Calculated properties

crystal, symmetry, method, remark, magnetic moment per formula unit [μB]
TiNb2O3, "P4/mmm, no. 123", r2SCAN meta-GGA, -, 0.00
Y3ScO6, "Ia-3, no. 206", HSE06 hybrid DFT, -, 0.00
FePtNi14, Amm2, HSE06 hybrid DFT, another spin order may be lower, 14.98
Ca8Ga2Si, "C2/m, no. 12", r2SCAN meta-GGA, -, 1.81
Pb2NbRuO6, "P4/mmm, no. 123", optB86b-vdW, another spin order may be lower, 1.09
Gd5Si3, "P6_3/mcm, no. 193", r²SCAN+D3, -, 38.01
Rb2Li5TlCo6W4O22, P3, r²SCAN+U, -, 0.00
CaMoF6, "Fm-3m, no. 225", DFT (PBEsol), other calculations of this phase find no net moment, 2.0
MgCdSn2P4, "I-4, no. 82", r2SCAN meta-GGA, -, 0.00
cubic perovskite RbUO3, -, r²SCANh, other calculations of this phase find no net moment, 1.0
ScCu2O4, "I4_1/a, no. 88", HSE06 hybrid DFT, other calculations of this phase find no net moment, 1.00
SnSiS3, "Pnma, no. 62", r²SCAN+rVV10, -, 0.00
GaAlN2, "Pmc2_1, no. 26", HSE06 hybrid DFT, -, 0.00
Ni4MnCu3, Fmm2, r²SCAN+rVV10, another spin order may be lower, 6.18
lanthanum cobaltite, "P-1, no. 2", r²SCANh, -, 2.0
Ba3Re2O7, "Cmcm, no. 63", HSE06 hybrid DFT, -, 0.00